DFT results

Formula & Space group & Theory & ΔE_mix vs. Fm-3m ZrN and Fm-3m InN [meV per atom] \\
\hline
Zr3InN4 & Pm-3m & GGA-PBE & 119.7 \\